DFT results

formula	space group	functional	result
CoGeTh	P4/nmm	r²SCAN	conventional cell volume (Z = 2) 120.1 Å³
MnO₃Sn	R3c	r²SCAN+U	conventional cell volume (hexagonal axes, 30 atoms) 354.3 Å³; volume per atom 11.81 Å³
antiperovskite Fe₃MnN	-	LDA	conventional cell volume (Z = 1) 51.40 Å³
ClFeKO₆	P312	LDA+U	conventional cell volume 109.1 Å³; number of atoms in the cell 9; volume per atom 12.12 Å³
Ta3NbRu3Co	Amm2	r²SCAN	conventional cell volume 246.5 Å³; number of atoms in the cell 16
NbSe₈Ta₂W	P2/m	PET-MAD-S 1.6 (machine-learned potential)	conventional cell volume (Z = 1) 265.8 Å³
MoTe₄W	P6̄m2	rVV10	conventional cell volume 159.6 Å³; number of formula units Z 1
Pt₂TiZn	Pmmn	r²SCAN	conventional cell volume (8 atoms) 117.8 Å³; volume per atom 14.72 Å³
Au₂InSn₃	P6̄m2	SevenNet-l3i5 (machine-learned potential)	conventional cell volume 152.0 Å³; number of atoms in the cell 6; volume per atom 25.33 Å³
ordered K₀.₅Na₀.₅Sn₂	F4̄3m	r²SCAN	conventional cell volume 722.2 Å³; number of atoms in the cell 24
Ce₂CsCuSe₃Te	Cmcm	r²SCAN+rVV10	conventional cell volume 986.2 Å³; number of formula units Z 4
B2 AlRu	Pm3̄m	PBE	conventional cell volume (Z = 1) 27.09 Å³